{"formula": "La8IrGa3", "sg": "#186", "xc": "r2SCAN meta-GGA", "calculated band gap with spin-orbit coupling [eV]": 0.00}
{"formula": "Pd3Pb2S2", "sg": "#166", "xc": "HSE06 hybrid DFT", "calculated band gap with spin-orbit coupling [eV]": 0.00}
{"formula": "BiCrS2", "sg": "#166", "xc": "r2SCAN meta-GGA", "calculated band gap with spin-orbit coupling [eV]": 0.00}
{"formula": "Rh7Pt2", "sg": "#162", "xc": "r2SCAN meta-GGA", "calculated band gap with spin-orbit coupling [eV]": 0.00}